* KInI2 in P4/mmm: r²SCAN+rVV10 VB1–VB2 splitting 2.20 eV
* C12H9BrClN3O3 in Cc: r²SCAN+rVV10 VB1–VB2 splitting 0.00 eV
* K2MgZn2Se4 in C2/m: r²SCAN+rVV10 VB1–VB2 splitting 0.06 eV
* AlFrO2 in Fd-3m: r²SCAN VB1–VB2 splitting 0.00 eV